First-principles data

* 9M-barium iridate: r2SCAN total magnetic moment per formula unit 0.00 μB
* W5Co (Cmmm): WC (remark: another spin order may be lower) magnetic moment per formula unit 1.63 μB
* Mg2NiO3 (Immm): LDA magnetic moment per formula unit 0.00 μB
* Bi2ScZr (R-3m): r²SCAN+rVV10 total spin moment per formula unit 0.00 μB
* Ni2OTi4 (Fd-3m): r2SCAN total magnetic moment 3.10 μB/formula unit
* CoPdO4 (Fdd2): r2SCAN total magnetic moment per formula unit 1.00 μB
* Ba2S2Se2Si (P2_1/m): r²SCAN+rVV10 total spin moment 0.00 μB per formula unit
* Li2Ca4Te5 (Imm2): PBE total magnetic moment per formula unit 0.00 μB
* CuGa8Li7Te16 (P-4): r2SCAN magnetic moment 0.00 μB per formula unit
* Ce2EuK3O6 (C2/m): r²SCAN+U net moment 8.00 μB per formula unit
* 1T-chromium diselenide: LDA net moment 2.11 μB per formula unit
* MgBe3Te4 (Pmn21): r²SCAN+rVV10 magnetic moment 0.00 μB/formula unit
* Co2B (dicobalt boride) (I4/mcm): r2SCAN net magnetic moment 2.7 μB per formula unit
* Ir2RhV (Amm2): r2SCAN net moment per formula unit 0.00 μB
* CaMnNH (P21/m): r2SCAN net moment 0.00 μB/formula unit
* AgAsSe (Pnma): r²SCAN+rVV10 magnetic moment per formula unit 0.00 μB